CuFeSb [P4/nmm] was studied in LDA, where its magnetic moment equals 2.17 μB/formula unit. tetragonal BiCu₂O₄ [I4₁/a, tetragonal] was studied in r2SCAN, where its magnetic moment equals 0.00 μB/formula unit. monoclinic Fe₄H₃O₈ [Pm, monoclinic] was studied in r²SCAN+U (remark: the magnetic order is undecided), where its magnetic moment equals 0.00 μB/formula unit. Within r2SCAN, monoclinic K₂Mg₂O₃ [P2₁/c, monoclinic] is found to have a magnetic moment of 0.00 μB/formula unit. DyNi2O6 [P-31m] was studied in r2SCAN (remark: another spin order may be lower), where its magnetic moment equals 6.00 μB/formula unit. Within PBE, orthorhombic CsLaTe₃Yb [Cmcm, orthorhombic] is found to have a magnetic moment of 0.00 μB/formula unit. orthorhombic AlCuSSe [Pmm2, orthorhombic] was studied in HSE06, where its magnetic moment equals 0.00 μB/formula unit. tetragonal LaN₂ [I4/mcm, tetragonal] was studied in PBE, where its magnetic moment equals 0.00 μB/formula unit. HfTi3N4 [P63/mmc] was studied in r2SCAN, where its magnetic moment equals 0.00 μB/formula unit. Within r2SCAN, cubic Hg₂NTa₃ [P4₁32, cubic] is found to have a magnetic moment of 0.00 μB/formula unit. Within rev-vdW-DF2, orthorhombic Se₅Ti [Cmcm, orthorhombic] is found to have a magnetic moment of 0.00 μB/formula unit. Within r2SCAN, chalcopyrite CuS₂Tl is found to have a magnetic moment of 0.00 μB/formula unit. Within HISS, orthorhombic CaH₅Ti [Imma, orthorhombic] (remark: another spin order may be lower) is found to have a magnetic moment of 1.00 μB/formula unit. RhNi3 [Pm-3m] was studied in PBEsol, where its magnetic moment equals 2.54 μB/formula unit. Within r2SCAN, Co7GeSi17 [P21/m] is found to have a magnetic moment of 0.00 μB/formula unit. hexagonal Ag₂Al₃Lu₃Pt [P-62m, hexagonal] was studied in r2SCAN, where its magnetic moment equals 0.00 μB/formula unit. orthorhombic Ge₂IrLa₅ [Pnma, orthorhombic] was studied in r2SCAN, where its magnetic moment equals 0.18 μB/formula unit. Within r2SCAN, cubic CoTi₂ [Fd-3m, cubic] is found to have a magnetic moment of 0.00 μB/formula unit. YFeO3 [R-3c] was studied in PBEsol (remark: other calculations of this phase find no net moment), where its magnetic moment equals 2.69 μB/formula unit. trigonal Ba₃In₂O₉W [P-3m1, trigonal] was studied in HSE06, where its magnetic moment equals 0.00 μB/formula unit. Within r2SCAN, monoclinic Ni₇Pt₅ [C2/m, monoclinic] is found to have a magnetic moment of 7.44 μB/formula unit. monoclinic NbTe₃ [P2₁/m, monoclinic] was studied in optB86b-vdW, where its magnetic moment equals 0.00 μB/formula unit. trigonal Br₆CrCs₂Li [P-3m1, trigonal] was studied in r²SCAN-L (remark: other calculations of this phase find no net moment), where its magnetic moment equals 3.0 μB/formula unit. RbLiCdO2 [C2/m] was studied in r2SCAN, where its magnetic moment equals 0.00 μB/formula unit. η-CFe₃W₃ was studied in r2SCAN, where its magnetic moment equals 7.62 μB/formula unit. hexagonal Mn₃RuSc₂ [P6₃/mmc, hexagonal] was studied in r2SCAN (remark: the magnetic order is undecided), where its magnetic moment equals 0.00 μB/formula unit. Within r²SCAN+U, orthorhombic Br₂V [Pnnm, orthorhombic] is found to have a magnetic moment of 3.0 μB/formula unit. Within r²SCAN+rVV10, tetragonal F₂O₄SeSn [P4/n, tetragonal] is found to have a magnetic moment of 0.00 μB/formula unit. Within TPSS, orthorhombic FePt₃ [Cmmm, orthorhombic] is found to have a magnetic moment of 4.10 μB/formula unit. rhombohedral BBiO₃ [R-3, rhombohedral] was studied in r2SCAN, where its magnetic moment equals 0.00 μB/formula unit. tetragonal CrNbO₆V [P4₂nm, tetragonal] was studied in r2SCAN, where its magnetic moment equals 4.00 μB/formula unit. Within r²SCAN+rVV10, rhombohedral BiO₃Sc [R3c, rhombohedral] is found to have a magnetic moment of 0.00 μB/formula unit.